Simulation summary

With r2SCAN, we obtain for LaRhPdBiAs in P4/nmm, tetragonal a theoretical band gap of 0.00 eV.

Calculations on Sr₃MoTe₅ in P6₃/mcm, hexagonal with r2SCAN yield a theoretical band gap of 0.00 eV.

Calculations on MnTa2Se5 in Cmcm with r2SCAN+rVV10 yield a theoretical band gap of 0.00 eV.

Calculations on HfSnO₄ in P2/c, monoclinic with HSEsol yield a theoretical band gap of 5.37 eV.

Calculations on MoNbCSn in P3̄m1, trigonal with HSE06 yield a theoretical band gap of 0.00 eV.

With HSE06, we obtain for Gd(CN₂)Cl in P2₁/m, monoclinic a theoretical band gap of 4.62 eV.

Calculations on Ho2SiO4Se in Pbcm with HSE06 (remark: 4f levels left out) yield a theoretical band gap of 3.72 eV.

Calculations on ordered Sc₃In₀.₅Ga₀.₅B in Fm3̄m, cubic with r2SCAN yield a theoretical band gap of 0.00 eV.